DFT results

Experiment gives BaAl2S4 (cubic, Pa-3) a band gap of 4.1 eV. We ran an optimally tuned hybrid with spin-orbit coupling on the barium aluminum sulfide BaAl$_{2}$S$_{4}$ (No. 40) and found that its calculated band gap E$_{g}$ is 5.66 eV.
As measured, SrS (Fm-3m) has a band gap of 4.1 eV (298 K). We ran GW (G0W0 from PBEsol) on rock-salt SrS (Fm-3m) and found that its calculated band gap E$_{g}$ is 3.86 eV.
As measured, TlInSe2 (I4/mcm) has a band gap of 1.22 eV (single crystal, 300 K, indirect). We ran HSE06+D3 on the thallium indium selenide TlInSe$_{2}$ (No. 140) and found that its calculated band gap E$_{g}$ is 0.93 eV.
When the strontium platinum telluride SrPt$_{5}$Te (No. 123) is calculated with r2SCAN, the calculated band gap E$_{g}$ is 0.00 eV.
We ran PBE on the magnesium mercury zinc selenide MgHgZnSe$_{3}$ (No. 156) and found that its calculated band gap E$_{g}$ is 0.00 eV.
When the lithium yttrium bromide LiY$_{3}$Br$_{2}$ (No. 164) is calculated with r2SCAN, the calculated band gap E$_{g}$ is 0.00 eV.
When ZnCl2 (P42/nmc) is calculated with HSE06, the calculated band gap E$_{g}$ is 5.42 eV.
When the Na-Sn compound NaSn$_{2}$ (No. 191) is calculated with r2SCAN, the calculated band gap E$_{g}$ is 0.00 eV.
We ran PBE on the manganese vanadium silicide MnVSi$_{2}$ (No. 4) and found that its calculated band gap E$_{g}$ is 0.00 eV.
In experiments on SiO2 (phase not stated) at ambient pressure, the band gap is 9.0 eV (indirect). When β-cristobalite SiO$_{2}$ (No. 122) (pressurized to 2 GPa) is calculated with LDA, the calculated band gap E$_{g}$ is 6.71 eV.
We ran r2SCAN on RhV$_{2}$O$_{5}$F (No. 31) and found that its calculated band gap E$_{g}$ is 0.00 eV.
When the potassium cadmium arsenide KCdAs (No. 194) is calculated with HSE06, the calculated band gap E$_{g}$ is 0.55 eV.